La$_4$SnSeS$_2$ (#10) by r2SCAN+rVV10 → field gradient Vzz (Sn) 0.97 ×10²¹ V/m², field gradient's asymmetry (Sn) 0.49, field gradient Vzz (Se) -2.91 ×10²¹ V/m², field gradient's asymmetry (Se) 0.62
Li$_2$HgSnF$_8$ (#65) by r2SCAN meta-GGA → nearest neighbours (Li–F) 1.95 Å, nearest neighbours (Sn–F) 1.95 Å, nearest neighbours (Hg–F) 2.07 Å
Ag1 Cr1 F6 Ni1 (P-31c, no. 163) by HSE06 hybrid DFT → electronic permittivity 2.41, refractive index 1.55, birefringence 0.051, reflectance below the gap 0.047, electronic polarisability 9.31 Å³ per formula unit
Hf$_6$PdIn$_2$ (#189) by r2SCAN meta-GGA → absorption of a small sphere in water (400 to 700 nm) 16 μm²/μm³, absorption of a small sphere in water (700 to 1350 nm) 5.8 μm²/μm³
Fe$_2$Pt$_2$Al (#12) by MACE-MPA-0 (machine-learned potential) → volume 14.0 Å³/atom
C$_{10}$H$_8$BrN$_3$O$_2$ (#11) by vdW-DF-cx → computed band gap 2.37 eV
K$_3$MnCl$_7$ (#127) by r2SCAN+U+rVV10 → energy above hull 57 meV/atom, density 2.39 g/cm³
ordered Mg$_{0.5}$Zn$_{0.5}$Se (#166), -2% biaxial strain in the (0001) plane by r2SCAN meta-GGA → volume 19.1 Å³/atom